{"formula": "pyrite-type RuS2", "xc": "r2SCAN", "unit cell volume [Å³]": 178.7, "number of formula units Z": 4, "volume per atom [Å³]": 14.89}
{"formula": "RuPd3Ge4", "sg": "Pm, monoclinic", "xc": "PET-MAD-S 1.6 (machine-learned potential)", "unit cell volume (Z = 1) [Å³]": 126.4, "volume per atom [Å³]": 15.79}
{"formula": "LaRhBi", "sg": "F-43m, cubic", "xc": "r2SCAN", "unit cell volume (Z = 4) [Å³]": 322.6}
{"formula": "Li5Fe2V5O12", "sg": "C2, monoclinic", "xc": "PBE+U", "unit cell volume (48 atoms) [Å³]": 457.4}
{"formula": "LaTiO3", "sg": "R-3c, rhombohedral", "xc": "r²SCAN+U", "unit cell volume (hexagonal axes) [Å³]": 375.3, "number of formula units Z": 6, "volume per atom [Å³]": 12.51}
{"formula": "2H-SnS2", "sg": "P-3m1, trigonal", "xc": "PBE+D3(BJ)", "unit cell volume (3 atoms) [Å³]": 67.28, "volume per atom [Å³]": 22.43}
{"formula": "La5PdIn4", "sg": "P4/mmm", "xc": "r2SCAN", "unit cell volume (10 atoms) [Å³]": 295.5, "volume per atom [Å³]": 29.55}
{"formula": "B19 WIr", "xc": "SevenNet-0 (machine-learned potential)", "unit cell volume [Å³]": 60.85, "number of formula units Z": 2, "volume per atom [Å³]": 15.21}